DFT results

At the r²SCAN level, Sn(AsO4)F in #62 shows an As 4p electron count per atom (filled states) of 1.2, an arsenic 4p band centre (filled states only, valence band top at zero) of -4.47 eV, an O 2p electron count per atom (filled states) of 5.0, an oxygen 2p band centre (filled states only, valence band top at zero) of -2.05 eV, a F 2p electron count per atom (filled states) of 5.6 and a fluorine 2p band centre (filled states only, valence band top at zero) of -3.80 eV.
At the r²SCAN level, Co2Ni9Ir intermetallic in #123 shows a Co 3d electron count per atom (filled states) of 7.7, a centre of gravity of the occupied Co 3d states with respect to the Fermi energy of -3.07 eV, a Ni 3d electron count per atom (filled states) of 8.8, a centre of gravity of the occupied Ni 3d states with respect to the Fermi energy of -2.46 eV, an Ir 5d electron count per atom (filled states) of 8.1 and a centre of gravity of the occupied Ir 5d states with respect to the Fermi energy of -3.45 eV.
According to r²SCAN, nickel platinum germanide (Ni2PtGe) in #140 has a Ge 4p electron count per atom (filled states) of 2.9 and a centre of gravity of the occupied Ge 4p states with respect to the Fermi energy of -5.18 eV.
At the r2SCAN+rVV10 level, La8Ir3Te4Se in #166 shows a Te 5s electron count per atom (filled states) of 1.6, a centre of gravity of the occupied Te 5s states with respect to the Fermi energy of -11.54 eV, a Te 5p electron count per atom (filled states) of 4.5, a centre of gravity of the occupied Te 5p states with respect to the Fermi energy of -3.21 eV, a Se 4p electron count per atom (filled states) of 4.5 and a centre of gravity of the occupied Se 4p states with respect to the Fermi energy of -4.28 eV.